Calculated properties

formula & space group & system & theory & remark & result \\
\hline
chalcopyrite CdSnSb$_2$ & - & holes & r²SCAN + spin-orbit coupling & The undoped crystal's own electrons and holes change the coefficient by 10 μV/K or more up to 10¹⁹ per cm³ at 300 K, up to 10¹⁹ at 600 K and up to 10²⁰ at 900 K, and the second set's often at heavier doping and lower temperature too. Those values, of which some even have their sign reversed, hang on the gap, and on giving electrons and holes the same relaxation time. r2SCAN usually makes a gap too narrow & peak τ-scaled power factor σS²/τ at 300 K 3.5 ×10¹⁰ W/(m K² s); peak τ-scaled power factor σS²/τ at 600 K 14 ×10¹⁰ W/(m K² s); peak τ-scaled power factor σS²/τ at 900 K 29 ×10¹⁰ W/(m K² s) \\
ThAgPO & P4/nmm, no. 129 & mobile electrons & HSE06 + spin-orbit coupling & - & peak τ-scaled power factor σS²/τ at 300 K 2.3 ×10¹⁰ W/(m K² s); peak τ-scaled power factor σS²/τ at 600 K 6.2 ×10¹⁰ W/(m K² s); peak τ-scaled power factor σS²/τ at 900 K 11 ×10¹⁰ W/(m K² s) \\
La$_2$SiO$_4$Se & Pbcm, no. 57 & holes & r²SCAN + spin-orbit coupling & - & peak τ-scaled power factor σS²/τ at 300 K 21 ×10¹⁰ W/(m K² s); peak τ-scaled power factor σS²/τ at 600 K 36 ×10¹⁰ W/(m K² s); peak τ-scaled power factor σS²/τ at 900 K 45 ×10¹⁰ W/(m K² s) \\
Ba$_2$UO$_2$(PO$_4$)$_2$ & P$\bar{1}$, no. 2 & mobile electrons & r²SCAN + spin-orbit coupling & The electrons are so heavy that they may hop rather than move in bands, which the calculation assumes & peak τ-scaled power factor σS²/τ at 300 K 0.24 ×10¹⁰ W/(m K² s); peak τ-scaled power factor σS²/τ at 600 K 0.13 ×10¹⁰ W/(m K² s); peak τ-scaled power factor σS²/τ at 900 K 0.094 ×10¹⁰ W/(m K² s) \\
PbPdF$_4$ & I4/mcm, no. 140 & holes & HSE06 + spin-orbit coupling & - & peak τ-scaled power factor σS²/τ at 600 K 8.8 ×10¹⁰ W/(m K² s); peak τ-scaled power factor σS²/τ at 900 K 12 ×10¹⁰ W/(m K² s) \\
AgAlTeSe & Cc, no. 9 & holes & r²SCAN + spin-orbit coupling & - & peak τ-scaled power factor σS²/τ at 300 K 14 ×10¹⁰ W/(m K² s); peak τ-scaled power factor σS²/τ at 600 K 27 ×10¹⁰ W/(m K² s); peak τ-scaled power factor σS²/τ at 900 K 33 ×10¹⁰ W/(m K² s) \\
NaCuZrS$_3$ & Cmcm, no. 63 & mobile electrons & r²SCAN + spin-orbit coupling & The undoped crystal's own electrons and holes change the coefficient by 10 μV/K or more up to 10¹⁸ per cm³ at 600 K and up to 10¹⁹ at 900 K, and the second set's often at heavier doping and lower temperature too. Those values hang on the gap, and on giving electrons and holes the same relaxation time. r2SCAN usually makes a gap too narrow. HSE06 gives these bands a gap of 1.40 eV & peak τ-scaled power factor σS²/τ at 300 K 22 ×10¹⁰ W/(m K² s); peak τ-scaled power factor σS²/τ at 600 K 42 ×10¹⁰ W/(m K² s); peak τ-scaled power factor σS²/τ at 900 K 54 ×10¹⁰ W/(m K² s) \\
ZrOsSi & Pnma, no. 62 & mobile electrons & HSE06 + spin-orbit coupling & - & peak τ-scaled power factor σS²/τ at 300 K 33 ×10¹⁰ W/(m K² s); peak τ-scaled power factor σS²/τ at 600 K 73 ×10¹⁰ W/(m K² s); peak τ-scaled power factor σS²/τ at 900 K 89 ×10¹⁰ W/(m K² s) \\
HfNI & R-3m & electrons & HSE06 + spin-orbit coupling & - & peak τ-scaled power factor σS²/τ at 300 K 12 ×10¹⁰ W/(m K² s); peak τ-scaled power factor σS²/τ at 600 K 24 ×10¹⁰ W/(m K² s); peak τ-scaled power factor σS²/τ at 900 K 36 ×10¹⁰ W/(m K² s) \\
RhSbS & P2$_1$3, no. 198 & holes & r²SCAN + spin-orbit coupling & The undoped crystal's own electrons and holes change the coefficient by 10 μV/K or more up to 10¹⁸ per cm³ at 900 K, and the second set's often at heavier doping and lower temperature too. Those values hang on the gap, and on giving electrons and holes the same relaxation time. r2SCAN usually makes a gap too narrow. HSE06 gives these bands a gap of 1.43 eV & peak τ-scaled power factor σS²/τ at 300 K 20 ×10¹⁰ W/(m K² s); peak τ-scaled power factor σS²/τ at 600 K 50 ×10¹⁰ W/(m K² s); peak τ-scaled power factor σS²/τ at 900 K 71 ×10¹⁰ W/(m K² s) \\
CuIn$_2$AsTe$_2$ & I$\bar{4}$m2, no. 119 & mobile electrons & r²SCAN + spin-orbit coupling & The undoped crystal's own electrons and holes change the coefficient by 10 μV/K or more up to 10¹⁸ per cm³ at 600 K and up to 10¹⁹ at 900 K, and the second set's often at heavier doping and lower temperature too. Those values hang on the gap, and on giving electrons and holes the same relaxation time. r2SCAN usually makes a gap too narrow. HSE06 gives these bands a gap of 0.44 eV & peak τ-scaled power factor σS²/τ at 600 K 11 ×10¹⁰ W/(m K² s); peak τ-scaled power factor σS²/τ at 900 K 28 ×10¹⁰ W/(m K² s) \\
K2NaInP2 & Ibam & holes & r²SCAN + spin-orbit coupling & - & peak τ-scaled power factor σS²/τ at 300 K 7.7 ×10¹⁰ W/(m K² s); peak τ-scaled power factor σS²/τ at 600 K 17 ×10¹⁰ W/(m K² s); peak τ-scaled power factor σS²/τ at 900 K 24 ×10¹⁰ W/(m K² s) \\
α-MgCl$_2$ & - & holes & r²SCAN + spin-orbit coupling & - & peak τ-scaled power factor σS²/τ at 300 K 11 ×10¹⁰ W/(m K² s); peak τ-scaled power factor σS²/τ at 600 K 28 ×10¹⁰ W/(m K² s); peak τ-scaled power factor σS²/τ at 900 K 48 ×10¹⁰ W/(m K² s) \\
beta-NaGaO$_2$ & - & mobile electrons & HSE06 + spin-orbit coupling & - & peak τ-scaled power factor σS²/τ at 300 K 2.6 ×10¹⁰ W/(m K² s); peak τ-scaled power factor σS²/τ at 600 K 7.1 ×10¹⁰ W/(m K² s); peak τ-scaled power factor σS²/τ at 900 K 13 ×10¹⁰ W/(m K² s) \\
AgPtAsS$_2$ & Cmc2$_1$, no. 36 & mobile electrons & HSE06 + spin-orbit coupling & - & peak τ-scaled power factor σS²/τ at 300 K 12 ×10¹⁰ W/(m K² s); peak τ-scaled power factor σS²/τ at 600 K 37 ×10¹⁰ W/(m K² s); peak τ-scaled power factor σS²/τ at 900 K 62 ×10¹⁰ W/(m K² s) \\
SrNbO$_2$N & Ima2, no. 46 & holes & HSE06 + spin-orbit coupling & - & peak τ-scaled power factor σS²/τ at 300 K 17 ×10¹⁰ W/(m K² s); peak τ-scaled power factor σS²/τ at 600 K 36 ×10¹⁰ W/(m K² s); peak τ-scaled power factor σS²/τ at 900 K 52 ×10¹⁰ W/(m K² s) \\
NaSr3TaO6 & R-3c & electrons & HSE06 + spin-orbit coupling & - & peak τ-scaled power factor σS²/τ at 300 K 16 ×10¹⁰ W/(m K² s); peak τ-scaled power factor σS²/τ at 600 K 26 ×10¹⁰ W/(m K² s); peak τ-scaled power factor σS²/τ at 900 K 28 ×10¹⁰ W/(m K² s) \\
HgAsP & P3m1 & electrons & HSE06 + spin-orbit coupling & - & maximum power factor per unit relaxation time (PF/τ) for Seebeck magnitudes ≥ 100 μV/K at 300 K 11 ×10¹⁰ W/(m K² s); maximum power factor per unit relaxation time (PF/τ) for Seebeck magnitudes ≥ 100 μV/K at 600 K 39 ×10¹⁰ W/(m K² s); maximum power factor per unit relaxation time (PF/τ) for Seebeck magnitudes ≥ 100 μV/K at 900 K 96 ×10¹⁰ W/(m K² s) \\
AuGeAs & C2, no. 5 & mobile electrons & HSE06 + spin-orbit coupling & - & peak τ-scaled power factor σS²/τ at 300 K 19 ×10¹⁰ W/(m K² s); peak τ-scaled power factor σS²/τ at 600 K 56 ×10¹⁰ W/(m K² s); peak τ-scaled power factor σS²/τ at 900 K 94 ×10¹⁰ W/(m K² s) \\
orthorhombic Sr2Ge & Pnma & electrons & r²SCAN + spin-orbit coupling & The undoped crystal's own electrons and holes change the coefficient by 10 μV/K or more up to 10¹⁹ per cm³ at 900 K, and the second set's often at heavier doping and lower temperature too. Those values hang on the gap, and on giving electrons and holes the same relaxation time. r2SCAN usually makes a gap too narrow & peak τ-scaled power factor σS²/τ at 600 K 26 ×10¹⁰ W/(m K² s); peak τ-scaled power factor σS²/τ at 900 K 39 ×10¹⁰ W/(m K² s) \\
rhombohedral SmOF & - & holes & r²SCAN + spin-orbit coupling & - & peak τ-scaled power factor σS²/τ at 300 K 18 ×10¹⁰ W/(m K² s); peak τ-scaled power factor σS²/τ at 600 K 31 ×10¹⁰ W/(m K² s); peak τ-scaled power factor σS²/τ at 900 K 36 ×10¹⁰ W/(m K² s) \\
Al$_2$SiS & I$\bar{4}$2d, no. 122 & mobile electrons & r²SCAN + spin-orbit coupling & - & maximum power factor per unit relaxation time (PF/τ) for Seebeck magnitudes ≥ 100 μV/K at 300 K 4.8 ×10¹⁰ W/(m K² s); maximum power factor per unit relaxation time (PF/τ) for Seebeck magnitudes ≥ 100 μV/K at 600 K 18 ×10¹⁰ W/(m K² s) \\
omeiite (OsAs2) & Pnnm & electrons & r²SCAN + spin-orbit coupling & The undoped crystal's own electrons and holes change the coefficient by 10 μV/K or more up to 10¹⁸ per cm³ at 600 K and up to 10¹⁹ at 900 K, and the second set's often at heavier doping and lower temperature too. Those values hang on the gap, and on giving electrons and holes the same relaxation time. r2SCAN usually makes a gap too narrow. HSE06 gives these bands a gap of 1.20 eV & maximum power factor per unit relaxation time (PF/τ) for Seebeck magnitudes ≥ 100 μV/K at 300 K 26 ×10¹⁰ W/(m K² s) \\
Zr2N2S & P63/mmc & holes & r²SCAN + spin-orbit coupling & The undoped crystal's own electrons and holes change the coefficient by 10 μV/K or more up to 10¹⁸ per cm³ at 900 K, and the second set's often at heavier doping and lower temperature too. Those values hang on the gap, and on giving electrons and holes the same relaxation time. r2SCAN usually makes a gap too narrow. HSE06 gives these bands a gap of 1.43 eV & peak τ-scaled power factor σS²/τ at 300 K 2.9 ×10¹⁰ W/(m K² s); peak τ-scaled power factor σS²/τ at 600 K 6.8 ×10¹⁰ W/(m K² s) \\